* Fm-3m Ag(111) on R-3c CaCO3(10-11): r2SCAN+rVV10 closest atomic contact across the interface 2.50 Å, interfacial dipole shift 0.826 eV
* Ta(110)/Dy2O3(110) junction: r2SCAN+rVV10 closest atomic contact across the interface 2.00 Å, interfacial dipole shift 3.35 eV
* ZnO2H2(001)/trigonal SiO2(01-11) junction: r2SCAN+rVV10 closest atomic contact across the interface 1.64 Å
* YbSi2(11-20)/Sr3SiO5(101) junction: r2SCAN+rVV10 closest atomic contact across the interface 1.73 Å, interfacial dipole shift 1.62 eV
* trigonal SiO2(10-10)/AlF3(0001) junction, lattice match 3: r2SCAN+rVV10 closest atomic contact across the interface 1.64 Å
* Pb(100)/SrCO3(101) junction: r2SCAN+rVV10 closest atomic contact across the interface 2.96 Å, interfacial dipole shift 0.818 eV
* VB2(10-12)/TaN(11-20) [P-62m] junction: r2SCAN+rVV10 closest atomic contact across the interface 1.56 Å
* MgAg(110)/SiGe(110) junction: r2SCAN+rVV10 closest atomic contact across the interface 2.57 Å, interfacial dipole shift -0.74 eV
* ScGe(010)/LaP(100) junction: r2SCAN+rVV10 closest atomic contact across the interface 2.69 Å, interfacial dipole shift -0.53 eV
* Al(100)/Ba2SnO4(001) junction: r2SCAN+rVV10 closest atomic contact across the interface 1.80 Å, interfacial dipole shift 2.93 eV
* cubic La(111)/Cu3PSe4(010) junction: r2SCAN+rVV10 closest atomic contact across the interface 2.90 Å, interfacial dipole shift -0.92 eV
* P-3m1 ThCu2P2(0001) on Fd-3m Si(111): r2SCAN+rVV10 closest atomic contact across the interface 2.31 Å
* P4/mbm YB4(110) on P4/nmm SrTiN2(001): r2SCAN+rVV10 closest atomic contact across the interface 1.48 Å, interfacial dipole shift 3.16 eV
* Zr5Al3C(0001)/Na2Se(111) junction: r2SCAN+rVV10 closest atomic contact across the interface 2.68 Å
* LaZn5(0001)/MgSb2O6(101) junction, lattice match 2: r2SCAN+rVV10 closest atomic contact across the interface 2.02 Å, interfacial dipole shift -1.26 eV
* Sc5Si3(10-10)/CuAlS2(101) junction: r2SCAN+rVV10 closest atomic contact across the interface 2.24 Å, interfacial dipole shift -1.25 eV
* P-3m1 TiTe2(0001) on Fm-3m NaI(100): r2SCAN+rVV10 closest atomic contact across the interface 3.91 Å, interfacial dipole shift 0.0660 eV
* P42/n Zr3Si(100) on I41/amd TiO2(112): r2SCAN+rVV10 closest atomic contact across the interface 1.84 Å, interfacial dipole shift -1.75 eV
* ScAl3(100)/BiInO3(110) junction: r2SCAN+rVV10 closest atomic contact across the interface 1.81 Å, interfacial dipole shift 0.57 eV
* R-3m TlErS2(0001) on Pn-3m SiC2N4(100): r2SCAN+rVV10 closest atomic contact across the interface 2.42 Å
* BaNb4O6(100)/RbTmO2(0001) junction: r2SCAN+rVV10 closest atomic contact across the interface 3.37 Å, interfacial dipole shift 1.85 eV
* Fddd TiGe2(010) on Fddd RuAl2(111): r2SCAN+rVV10 closest atomic contact across the interface 2.46 Å, interfacial dipole shift 0.54 eV
* Ga(111)/PbS(110) junction: r2SCAN+rVV10 closest atomic contact across the interface 2.33 Å
* P-4m2 InGaAs2(001) [zincblende (100)] on F-43m CuBr(100), fit 2: r2SCAN+rVV10 minimum atom–atom separation across the interface 2.28 Å